Computed values

Compound; Space group; Case; Theory; Mean outward displacement of first-shell atoms from the defect site [Å]; Maximum host-atom displacement Δr_max [Å]
YBiO2F2; P-4m2; neutral Bi vacancy, 24-atom cell; DFT-r2SCAN; 0.218; 0.453